First-principles data

Ag<sub>2</sub>Cu<sub>2</sub>O<sub>6</sub>Te(0 1 0) surface (C2/m), AgCuO<sub>2</sub> termination above TeO<sub>2</sub> | r²SCAN | depth of empty surface states below the conduction band minimum: 0.63 eV | mean tensile surface stress (τ<sub>11</sub> + τ<sub>22</sub>)/2: -0.2 N/m